With SCAN, we obtain for Mn2FeInN in #123 (remark: doubtful: it relaxed to a cell whose proportions differ from the given one's by over 8%) a unit cell volume of 63.96 Å³ and a number of atoms in the cell of 5.
Calculations on YScIrZn in #216 with DFT (PBEsol) yield a cell volume V (16 atoms) of 299.1 Å³.
Calculations on ordered Ba0.5Ca0.5Sn3 in #123 with DFT-LDA yield a unit cell volume (8 atoms) of 212.5 Å³.
With r2SCAN meta-GGA, we obtain for CaMnC in #129 a unit-cell volume (Z = 2) of 98.28 Å³ and a volume per atom of 16.38 Å³.
With DFT (PBE), we obtain for Zr2VCN2 in #156 a unit-cell volume (Z = 1) of 67.45 Å³ and a volume per atom of 11.24 Å³.
Calculations on BeCa3O4 in I-42m with DFT-LDA yield a cell volume of 197.1 Å³ and a number of formula units Z of 2.
Calculations on beta-Hf with r2SCAN meta-GGA yield a unit-cell volume of 44.32 Å³ and a number of atoms in the cell of 2.
With PET-OMat-S (machine-learned potential), we obtain for KNi2Se2 in I4/mmm a volume of the conventional unit cell of 204.2 Å³ and a number of atoms in the cell of 10.